At the SevenNet-0 (machine-learned potential) level, AlCuAgZr (P4mm, tetragonal) shows a volume of the unit cell of 66.78 Å³, a number of formula units Z of 1 and a volume per atom of 16.70 Å³. According to rev-vdW-DF2, MoWNb (P3m1, trigonal) has a conventional cell volume (3 atoms) of 49.43 Å³. At the PET-OMat-S (machine-learned potential) level, AgRu₂Co (P4/mmm, tetragonal) shows a conventional cell volume (Z = 1) of 55.93 Å³. According to HSE06+D3, ZrOSe (P3̄m1, trigonal) has a volume of the conventional unit cell of 107.7 Å³, a number of atoms in the cell of 6 and a volume per atom of 17.95 Å³. At the PET-OMat-S (machine-learned potential) level, Ag₂LaMg (P6₃/mmc, hexagonal) shows a unit cell volume of 195.2 Å³ and a number of formula units Z of 2. According to r²SCAN, Cu₂ScYO₄ (P3̄m1, trigonal) has a unit cell volume (8 atoms) of 112.3 Å³ and a volume per atom of 14.04 Å³. At the r²SCAN level, IrSr₂TlO₆ (P1̄, triclinic) shows a volume of the unit cell (10 atoms) of 138.2 Å³. At the PET-MAD-S 1.6 (machine-learned potential) level, magnesium pyrovanadate (C2/m, monoclinic) shows a unit-cell volume (Z = 2) of 266.2 Å³. At the r²SCAN level, InHF₂ (C2/m, monoclinic) shows a cell volume of 150.1 Å³ and a number of atoms in the cell of 8. At the PET-OMat-S (machine-learned potential) level, TaNb6Co6 (R-3m) shows a unit-cell volume (hexagonal axes, 39 atoms) of 563.2 Å³. According to PET-OMAD-S (machine-learned potential), SrCa3Cu (Pm-3m) has a unit cell volume of 184.2 Å³ and a number of formula units Z of 1. At the rev-vdW-DF2 level, CuBiOI₂ (P4/nmm, tetragonal) shows a unit cell volume (10 atoms) of 253.8 Å³.